K₂BaCe₂As₄ (R3̄m) by r2SCAN+rVV10 => cell volume (hexagonal axes) 832.4 Å³, number of atoms in the cell 27, volume per atom 30.83 Å³
Bi₁₆Sn₁₅WO₅₆ (P1̄) by DFT-r2SCAN => cell volume 1215 Å³, number of formula units Z 1
Zn₄STe₃ (R3m) by DFT-r2SCAN => cell volume (hexagonal axes) 630.1 Å³, number of formula units Z 3, volume per atom 26.25 Å³
2H-ScCuO₂ (P6₃/mmc) by PET-OMat-S+D3(BJ) (machine-learned potential) => cell volume (Z = 2) 101.9 Å³
ErFe₃Ge₂ (P6₃/mmc) by DFT-r2SCAN => cell volume (12 atoms) 187.7 Å³, volume per atom 15.64 Å³
Ag₃NbO₄ (I4̄2m) by MS1 => cell volume 266.1 Å³, number of formula units Z 2, volume per atom 16.63 Å³
K₂CoSiO₄ (Pc) by PBE+U => cell volume (Z = 2) 246.1 Å³, volume per atom 15.38 Å³
Hf₂LiIn (P4/mmm) by DFT (LDA) => cell volume 73.78 Å³, number of formula units Z 1
ordered Sn₀.₂₅Si₀.₇₅ (P3m1) by GFN1-xTB (tight binding) => cell volume (4 atoms) 96.52 Å³
Mg₂CuPt₃Zn₆ (Imm2) by HSEsol => cell volume (Z = 2) 375.8 Å³, volume per atom 15.66 Å³
W₄AlC₃ (P6₃/mmc) by DFT-PBE => cell volume 195.8 Å³, number of atoms in the cell 16
CuMoO4 (Cmcm) by DFT-PBEsol => cell volume 304.2 Å³, number of formula units Z 4
CaPdF₅ (C2/c) by DFT-r2SCAN => cell volume (Z = 4) 429.4 Å³, volume per atom 15.34 Å³
Cs2Pd2PtS4 (Fmmm) by DFT-r2SCAN => cell volume 977.9 Å³, number of atoms in the cell 36, volume per atom 27.16 Å³
MnP-type chromium arsenide by r2SCAN+rVV10 => cell volume (Z = 4) 132.1 Å³
NaCaNi₄In₄ (P1̄) by DFT-HSE06 => cell volume 200.1 Å³, number of atoms in the cell 10, volume per atom 20.01 Å³